{"compound": "NiAgBi2", "space_group": "P-3m1", "method": "r²SCAN", "Re(ε) at 633 nm": -8.6, "imaginary permittivity ε″ at 633 nm": 24}
{"compound": "La3Pt8Sb", "space_group": "R3m", "method": "r²SCAN", "CIELAB lightness L*": 78, "CIELAB a*": 0.00, "colour coordinate b*": 0.00, "chroma C*": 0.00}
{"compound": "Pb3SnTe4", "space_group": "Pmn21", "method": "r2SCAN and r2SCAN+rVV10", "refractive index for polarisation parallel to the a-axis": 3.093, "index of refraction for b-polarized light": 3.617, "refractive index for polarisation parallel to the c-axis": 4.555}
{"compound": "Y3Ni4Si4", "space_group": "Immm", "method": "MACE-MPA-0 (machine-learned potential)", "shear modulus (VRH average) [GPa]": 73.99, "VRH Young's modulus [GPa]": 184.5, "Poisson's ratio (Hill)": 0.247, "speed of sound (longitudinal, polycrystalline) [km s⁻¹]": 6.205, "transverse elastic wave velocity in the polycrystal [km s⁻¹]": 3.598, "θ_D from elastic constants [K]": 469.7}
{"compound": "Fe8Co2Si", "space_group": "C2/m", "method": "r²SCAN", "net spin moment [Bohr magnetons per atom]": 2.2}
{"compound": "Ni2Pt2Cu", "space_group": "Immm", "method": "r²SCAN", "electric field gradient V_zz at Ni [×10²¹ V/m²]": 2.84, "unsigned quadrupole coupling constant (QCC) of Ni [MHz]": 11.1, "maximum nickel nuclear quadrupole resonance (NQR) frequency [MHz]": 5.56, "electric field gradient V_zz at Cu [×10²¹ V/m²]": -0.80, "η_Q(Cu)": 0.41}
{"compound": "CsCl-type RuSi", "space_group": "Pm-3m", "method": "r²SCAN", "reflectance at 450 nm [%]": 41, "reflectance at 550 nm [%]": 38, "reflectance at 633 nm [%]": 38, "reflectance at 650 nm [%]": 38}
{"compound": "Ti2O3", "space_group": "Pbcn", "method": "r2SCAN+U", "density [g/cm^3]": 4.57, "energy above the convex hull of competing phases [meV atom⁻¹]": 21, "expt.": "Ti2O3 (corundum, R-3c): density = 4486 kg/m³, or 4.486 g/cm³ (calculated density)"}